Simulation summary

| crystal | symmetry | case | functional | remark | result |
|---|---|---|---|---|---|
| rhombohedral Cd2Zn3S3Se2 | R3m | +1.6% uniaxial strain along [0001] | PBE0 | - | calculated band gap 2.87 eV |
| cubic FeRuRhSi | F-43m | - | r2SCAN | - | nearest neighbours (Fe–Ru) 2.55 Å; nearest neighbours (Rh–Si) 2.55 Å; nearest neighbours (Ru–Si) 2.55 Å |
| orthorhombic Al2SnO4 | Ama2 | - | r2SCAN | - | energy above hull 82 meV/atom; cohesive energy 5.80 eV/atom; density 3.99 g/cm³; formation energy with spin-orbit coupling -2.678 eV/atom |
| tetragonal MgCe2Ni2 | P4/mbm | (100) slab, 11.2 Å film | r2SCAN | doubtful: the cell isn't fully relaxed | work function 2.58 eV |